{"compound": "Co14IrPt", "space_group": "P4/mmm", "method": "DFT (r2SCAN)", "number of electrons in occupied 3d states per Co atom": 7.7, "band center ε_3d − EF of occupied Co states [eV]": -2.93, "number of electrons in occupied 5d states per Ir atom": 8.2, "band center ε_5d − EF of occupied Ir states [eV]": -3.45, "number of electrons in occupied 5d states per Pt atom": 9.1, "band center ε_5d − EF of occupied Pt states [eV]": -4.27}
{"compound": "FeOTe", "space_group": "Cmmm, #65", "method": "DFT (r2SCAN)", "number of electrons in occupied 3d states per Fe atom": 6.1, "band center ε_3d − EF of occupied Fe states [eV]": -3.93, "number of electrons in occupied 2p states per O atom": 5.2, "band center ε_2p − EF of occupied O states [eV]": -4.55, "number of electrons in occupied 5s states per Te atom": 1.9, "band center ε_5s − EF of occupied Te states [eV]": -11.76}
{"compound": "C12H13N5O5", "space_group": "P21, #4", "method": "r2SCAN+rVV10", "number of electrons in occupied 2p states per C atom": 2.4, "DOS-weighted average of E − E_VBM over occupied C 2p states [eV]": -5.49, "number of electrons in occupied 1s states per H atom": 0.5, "DOS-weighted average of E − E_VBM over occupied H 1s states [eV]": -7.18, "number of electrons in occupied 2p states per O atom": 4.8, "DOS-weighted average of E − E_VBM over occupied O 2p states [eV]": -4.27}
{"compound": "CaU2Si2O10(OH)2·5H2O", "space_group": "P21", "method": "DFT (r2SCAN)", "number of electrons in occupied 3p states per Si atom": 0.9, "DOS-weighted average of E − E_VBM over occupied Si 3p states [eV]": -4.01, "number of electrons in occupied 2p states per O atom": 4.9, "DOS-weighted average of E − E_VBM over occupied O 2p states [eV]": -2.79}